Computed values

crystal	symmetry	case	theory	remark	result
CoTe	P63/mmc, No. 194	in the CrTe lattice	HSE06	-	total magnetic moment per atom 1.50 Bohr magnetons per atom
LaCuTeSe	P21/c, No. 14	-	r2SCAN+rVV10	-	mean net atomic charge of La from Bader analysis 1.77 e; mean net atomic charge of Cu from Bader analysis 0.21 e; mean net atomic charge of Te from Bader analysis -0.84 e; mean net atomic charge of Se from Bader analysis -1.14 e
Rb4PdO2	R-3m, No. 166	-	r2SCAN+rVV10 shifted to the HSE06 gap	-	zero-frequency electronic refractive index 2.01; electronic dielectric constant 4.02; refractive index at 589 nm 2.14; double refraction at long wavelengths 0.011; birefringence Δn at 589 nm 0.019; optical absorption edge at 1 μm⁻¹ (direct transitions only) 2.67 eV
Ca2CoWO6	C2/m, No. 12	-	r2SCAN+U	-	stiffness matrix element C11 258 GPa; stiffness matrix element C12 90.3 GPa; stiffness matrix element C13 116 GPa; stiffness matrix element C22 249 GPa; stiffness matrix element C23 111 GPa; stiffness matrix element C33 264 GPa
LiGaAl2SnAs4	R3m, No. 160	-	r2SCAN	-	density ρ 4.22 g/cm3; energy relative to the most stable decomposition products 26 meV/atom; atomisation energy per atom 3.42 eV/atom
Na5Sn2	R-3m, No. 166	-	r2SCAN	-	plasma energy ħω_p 2.87 eV; Fermi velocity vF (rms) 5.77 ×10⁵ m/s; product of resistivity and mean free path 35.5 ×10⁻¹⁶ Ω m²; smallest intraband plasma frequency 2.38 eV; Drude plasma energy (maximum over directions) 3.09 eV; resistivity–mean free path product along the best axis 31.1 ×10⁻¹⁶ Ω m²
yttrium-oxygen glass (40 at.% Y and 60 at.% O)	-	Cl_i	HSE06	this method failed its lab check; a learned potential made the glass; the carrier often lies away from the defect	standard deviation over sites of the 0/-1 transition level above the valence band edge 0.14 eV
BaSm2CuO5	Pnma	-	r2SCAN+U	-	closest Cu–O contact distance 1.99 Å; closest Sm–O contact distance 2.35 Å; closest Ba–O contact distance 2.59 Å